Simulation summary

CsICl$_2$ (P6$_3$/mmc, No. 194); DFT (r2SCAN); volume of the conventional unit cell (8 atoms): 427.8 Å³
Cd5STe4 (I-4); PET-OMAD-S (machine-learned potential); volume of the unit cell (20 atoms): 641.8 Å³
Mg$_4$InSbTe$_4$ (P2$_1$, No. 4); hybrid DFT (HSE06); cell volume (20 atoms): 683.6 Å³
Lu$_2$SiGeS$_2$ (P$\bar{4}$m2, No. 115); DFT-PBEsol; volume of the conventional unit cell: 111.7 Å³; number of formula units Z: 1
YNbSn (P4/nmm, No. 129); r2SCAN+rVV10; volume of the unit cell (6 atoms): 142.6 Å³; volume per atom: 23.77 Å³
ordered NiSe$_{0.25}$Te$_{0.75}$ (R3m, No. 160); HISS (remark: doubtful: it relaxed to a cell whose proportions differ from the given one's by over 8%); cell volume (hexagonal axes): 496.7 Å³; number of atoms in the cell: 24; volume per atom: 20.69 Å³
Ag2Ga2SeSTe2 (C2); hybrid DFT (HSE06); volume of the unit cell: 431.6 Å³; number of formula units Z: 2
HfB$_{12}$ (Fm$\bar{3}$m, No. 225); DFT (r2SCAN); volume of the unit cell (52 atoms): 400.9 Å³
Ti$_4$CrAu$_3$ (P4/mmm, No. 123); DFT (r2SCAN); cell volume V (8 atoms): 130.5 Å³
cubic Mg$_2$Si; hybrid DFT (HSE06); unit-cell volume (12 atoms): 253.5 Å³
LaAuIn$_4$ (Cmcm, No. 63); DFT (r2SCAN); unit-cell volume (24 atoms): 602.4 Å³; volume per atom: 25.10 Å³
SnSi2Ge3 (P3m1); SevenNet-l3i5 (machine-learned potential); volume of the conventional unit cell: 145.0 Å³; number of formula units Z: 1